| Compound | Space group | Method | Result |
|---|---|---|---|
| cubic MgHfNi₂ | Fm-3m | AM05 | volume of the unit cell 230.9 Å³; number of formula units Z 4; volume per atom 14.43 Å³ |
| rhombohedral Hf₃AsN₃ | R3m | r²SCAN | volume of the unit cell (hexagonal axes, Z = 3) 295.1 Å³ |
| Ti2TaO2N | C2/m | r²SCAN | volume of the unit cell (Z = 10) 672.0 Å³; volume per atom 11.20 Å³ |
| CsNb3O8 | P21/m | HSE06 | volume of the unit cell (Z = 2) 396.7 Å³ |
| SnP | I4mm | PET-MAD-S 1.6 (machine-learned potential) | volume of the unit cell (4 atoms) 89.47 Å³ |
| trigonal CaLaPtCu | P3m1 | r2SCAN+SOC | volume of the unit cell 100.5 Å³; number of formula units Z 1 |
| rhombohedral Rb₂LaSb₄O₁₂F | R-3 | r2SCAN+rVV10 | volume of the unit cell (hexagonal axes, 60 atoms) 955.8 Å³ |
| V5Cr4 | I4/mmm | PET-MAD-S 1.6 (machine-learned potential) | volume of the unit cell (Z = 2) 224.4 Å³ |